First-principles data

Q: What does DFT-r2SCAN give for Fe2Pt9Au (P4/mmm)?
A: The Fe 3d partial density of states at the Fermi level per eV per Fe atom is 0.34, the Pt 5d partial density of states at the Fermi level per eV per Pt atom is 0.73 and the Au 5d partial density of states at the Fermi level per eV per Au atom is 0.27.

Task: estimate the DFT-r2SCAN result for monoclinic Zr3Ni2Ge4 (No. 12).
Answer: Zr 4d partial density of states at the Fermi level per eV per Zr atom 0.86, Ni 3d partial density of states at the Fermi level per eV per Ni atom 0.50, Ge 4s partial density of states at the Fermi level per eV per Ge atom 0.013 and Ge 4p partial density of states at the Fermi level per eV per Ge atom 0.13

Q: What does DFT-r2SCAN give for tetragonal MgCo4Ga5 (No. 123)?
A: The Co 3d partial density of states at the Fermi level per eV per Co atom is 0.61, the Ga 4s partial density of states at the Fermi level per eV per Ga atom is 0.040 and the Ga 4p partial density of states at the Fermi level per eV per Ga atom is 0.18.

Task: estimate the DFT-r2SCAN result for hexagonal Ba5InGa5 (No. 187).
Answer: Ba 5d partial density of states at the Fermi level per eV per Ba atom 0.44, In 5s partial density of states at the Fermi level per eV per In atom 0.018, In 5p partial density of states at the Fermi level per eV per In atom 1.22, Ga 4s partial density of states at the Fermi level per eV per Ga atom 0.022 and Ga 4p partial density of states at the Fermi level per eV per Ga atom 0.33